| Compound | Space group | System | Theory | Result |
|---|---|---|---|---|
| Fe3Rh | Fm-3m | - | r²SCAN | unscreened Drude plasma energy 5.55 eV; lowest volume plasmon energy E_p 8.80 eV; −Re(ε)/Im(ε) at a wavelength of 633 nm 0.24; percentage of solar radiation absorbed by an opaque slab 37 %; T_lum (film thickness 10 nm) 22 %; average interband ε₂ between 800 and 2500 nm 42 |
| ω-Ti | - | ε_[0001] = +0.5%, uniaxial | HSE | ⟨v_F⟩ 2.307 10⁵ m/s; E_strained − E_unstrained 0.432 meV/atom; longitudinal stress in uniaxial tension (+) or compression (−) 1.497 GPa |
| SnPb5SiO8 | Imm2 | - | r²SCAN | electron effective mass m* 0.48 mₑ |
| Pb3Zn2SeSTe3 | Cm | - | rev-vdW-DF2 | hole eff. mass (directional harmonic avg.) 0.582 mₑ; mixing enthalpy with respect to Cm Pb3Zn2S2Te3 and Cm Pb3Zn2Se2Te3 -3.452 meV/atom |